[r²SCAN+rVV10 with HSE06 band edges] AgScP2Se6 in P-31c, Sb on Se's site (remark: further charges may be stable): number of singly occupied orbitals in the +3 charge state = 0.00, number of singly occupied orbitals in the +1 charge state = 0.00, number of singly occupied orbitals in the 0 charge state = 1, number of singly occupied orbitals in the -1 charge state = 0.00
[B1WC] K2NiF4-type Ca2GeO4 in I4/mmm, ε_biax = +1.5% in the (001) plane, all other strains zero: calculated minimum direct band gap = 5.070 eV